Calculated properties

tetragonal BaO₁₀ (P4/mcc, no. 124) by PBEsol => maximum polar LO phonon wavenumber 1261 cm^-1
monoclinic lanthanum magnesium niobium oxide La₂MgNbO₆ (P2₁/c, no. 14) by r²SCAN and HSE06 => maximum polar LO phonon wavenumber 677 cm^-1
rhombohedral lithium osmium hydride Li₄OsH₆ (R3̄c, no. 167) by r2SCAN => maximum polar LO phonon wavenumber 1710 cm^-1
tetragonal ZrP₂S₆ (P4₂/m, no. 84) by r2SCAN => maximum polar LO phonon wavenumber 629 cm^-1
CaMg(AsO4)F (C2/c) by r2SCAN => maximum polar LO phonon wavenumber 893 cm^-1
tetragonal thallium mercury tin selenide Tl₂HgSnSe₄ (I4̄2m, no. 121) by r²SCAN and r²SCAN+rVV10 => maximum polar LO phonon wavenumber 248 cm^-1
Na6MnSe4 (P63mc) by r²SCAN+rVV10 and HSE06 => maximum polar LO phonon wavenumber 257 cm^-1
orthorhombic Ag₂BaGeSe₄ (I222, no. 23) by r²SCAN and r²SCAN+rVV10 => maximum polar LO phonon wavenumber 289 cm^-1
monoclinic tantalum sulfide TaS₃ (P2₁/m, no. 11) by r²SCAN and r²SCAN+rVV10 => maximum polar LO phonon wavenumber 393 cm^-1
YScCF2 (P3m1) by r2SCAN => maximum polar LO phonon wavenumber 628 cm^-1
monoclinic praseodymium holmium sulfide PrHo₃S₆ (P2₁/m, no. 11) by r2SCAN => maximum polar LO phonon wavenumber 351 cm^-1
tetragonal GdOBr (P4/nmm, no. 129) by r²SCAN+rVV10 and HSE06 => maximum polar LO phonon wavenumber 576 cm^-1
Heusler TiFe₂Si by r2SCAN => maximum polar LO phonon wavenumber 443 cm^-1
rhombohedral chromium molybdenum fluoride CrMoF₆ (R3̄, no. 148) by r²SCAN+U and HSE06 => maximum polar LO phonon wavenumber 681 cm^-1
triclinic Na₃ThP₃O₁₁ (P1̄, no. 2) by r2SCAN => maximum polar LO phonon wavenumber 1234 cm^-1
olivine MnLiAsO₄ by r²SCAN+U and HSE06 => maximum polar LO phonon wavenumber 901 cm^-1